## Y5C3P (Cm, no. 8)
DFT-r2SCAN results
cell volume: 390.4 Å³
number of atoms in the cell: 18